Sc1.8In0.2Si2O7 [C2/m], random alloy by HSE06 -> energy gap to the conduction band edge at the zone-boundary point k = (0, 1, 0) 6.42 eV, band gap from the valence band maximum to the conduction band edge near k = (0.68, 0, −0.45) 6.89 eV